Simulation summary

CdScO$_2$ (R$\bar{3}$m), (0001) surface | r2SCAN | surface energy: 0.47 J/m²